| Crystal | Symmetry | Functional | Result |
|---|---|---|---|
| Sr2Ca2P2O | I4/mmm | r2SCAN | electron Fröhlich coupling constant 1.16; polaron binding energy for electrons 45 meV; m*_pol (electron) 0.37 m0 |
| copper monobromide-IV | - | r2SCAN+rVV10 and r2SCAN | electron Fröhlich coupling constant 1.60; polaron binding energy for electrons 23 meV; m*_pol (electron) 0.35 m0; hole Fröhlich coupling constant 3.60; hole polaron binding energy 53 meV; hole polaron effective mass 3.4 m0 |
| CaZn2Ti2O7 | Imm2, orthorhombic | r2SCAN | electron Fröhlich coupling constant 5.32; effective longitudinal optical phonon frequency 78 meV |
| orthorhombic iron disilicide | - | r2SCAN | electron Fröhlich coupling constant 0.817; polaron binding energy for electrons 47 meV; m*_pol (electron) 4.3 m0; hole Fröhlich coupling constant 0.180; hole polaron binding energy 10 meV; hole polaron effective mass 0.29 m0 |
| Ba2LaGaS5 | P-1, triclinic | r2SCAN+rVV10 and r2SCAN | electron Fröhlich coupling constant 2.20; polaron binding energy for electrons 69 meV; m*_pol (electron) 1.1 m0; hole Fröhlich coupling constant 3.09; hole polaron binding energy 99 meV; effective longitudinal optical phonon frequency 31 meV |
| Ti3O3N2 | Cmcm | r2SCAN | electron Fröhlich coupling constant 1.56; polaron binding energy for electrons 142 meV; m*_pol (electron) 1.6 m0; hole Fröhlich coupling constant 1.26; hole polaron binding energy 115 meV; hole polaron effective mass 1.2 m0 |
| MgAs2O4 | P4_2/mbc, tetragonal | r2SCAN | electron Fröhlich coupling constant 2.28; polaron binding energy for electrons 160 meV; m*_pol (electron) 1.7 m0; hole Fröhlich coupling constant 3.37; hole polaron binding energy 240 meV |
| SrAl2Te4 | I422, tetragonal | r2SCAN+rVV10 and r2SCAN | electron Fröhlich coupling constant 0.876; polaron binding energy for electrons 18 meV; m*_pol (electron) 0.34 m0; effective longitudinal optical phonon frequency 21 meV |
| CaMgSnO4 | Imma, orthorhombic | r2SCAN | electron Fröhlich coupling constant 1.57; polaron binding energy for electrons 116 meV; m*_pol (electron) 0.48 m0; hole Fröhlich coupling constant 4.24; hole polaron binding energy 328 meV; effective longitudinal optical phonon frequency 72 meV |
| BaBi2O4 | R-3m, rhombohedral | r2SCAN+rVV10 and r2SCAN | electron Fröhlich coupling constant 3.38; polaron binding energy for electrons 169 meV; effective longitudinal optical phonon frequency 49 meV |
| Ba3LaScS6 | R-3c, rhombohedral | r2SCAN+rVV10 and r2SCAN | electron Fröhlich coupling constant 3.12; polaron binding energy for electrons 112 meV; hole Fröhlich coupling constant 2.77; hole polaron binding energy 101 meV |
| CaTi(SO4)3 | R3c, rhombohedral | r2SCAN | electron Fröhlich coupling constant 9.30; hole Fröhlich coupling constant 10.2; effective longitudinal optical phonon frequency 79 meV |